Within HSE, Hg1 Li2 S2 Se2 Si1 (Aem2) is found to have a unit cell volume of 723.5 Å³, a number of formula units Z of 4 and a volume per atom of 22.61 Å³.
Ba1 Br1 Lu1 O6 (P312) was studied in r2SCAN+D3(BJ)-ATM, where its unit-cell volume equals 140.0 Å³ and its number of formula units Z equals 1.
Within PET-OMat-S (machine-learned potential), Eu2 Ge6 Pd1 Pt1 (Amm2) is found to have a unit-cell volume (20 atoms) of 411.4 Å³.
Within r²SCAN, Ir16 Sc6 Si7 (Fm3̄m) is found to have a cell volume of 1734 Å³, a number of formula units Z of 4 and a volume per atom of 14.95 Å³.
Within GGA-PBEsol, As3 Sb1 (Pm) is found to have a unit cell volume (Z = 1) of 93.19 Å³.
Nb2Ti2CN3 (I4/mmm) was studied in r²SCAN, where its volume of the conventional unit cell (Z = 2) equals 165.4 Å³.
Cs1 P1 S3 (Cc) was studied in r2SCAN+rVV10, where its volume of the unit cell equals 565.2 Å³ and its number of formula units Z equals 4.
As1 Ga1 In1 P1 (P4̄m2) was studied in PET-OMat-S (machine-learned potential), where its cell volume equals 200.5 Å³ and its number of atoms in the cell equals 8.
C1 S14 (R3̄m) was studied in r2SCAN+rVV10, where its unit-cell volume (hexagonal axes, Z = 3) equals 1141 Å³.
Within GGA-PBE, ordered HgSe₀.₂₅S₀.₇₅ (P4̄3m) is found to have a cell volume of 223.1 Å³ and a number of atoms in the cell of 8.
Cd4 S5 Sn1 (I4/mmm) was studied in AM05, where its unit cell volume (Z = 2) equals 413.6 Å³ and its volume per atom equals 20.68 Å³.
Within r²SCAN, Co4 In2 Nb1 Ta1 (P4/mmm) is found to have a unit cell volume of 119.1 Å³ and a number of atoms in the cell of 8.
Within PET-OMATPES (a learned potential that was trained on r2SCAN), at its own relaxed structure and not DFT's, Gd1 Rh1 (Pm3̄m) is found to have a volume of the conventional unit cell (Z = 1) of 40.96 Å³.
Within GGA-PBEsol, Cu1 In1 S1 Se1 (P4̄) is found to have a unit cell volume of 358.4 Å³ and a number of atoms in the cell of 16.
La4 N10 Ti4 Y1 (Cm) was studied in r²SCAN, where its unit cell volume (38 atoms) equals 546.1 Å³ and its volume per atom equals 14.37 Å³.
Al2 Ga1 P3 (Imm2) was studied in r²SCAN, where its cell volume V equals 245.8 Å³, its number of formula units Z equals 2 and its volume per atom equals 20.48 Å³.